Computed values

BeB<sub>2</sub>Te<sub>4</sub> in I-4 by r2SCAN+rVV10 -> magnetic moment 0.00 μB/atom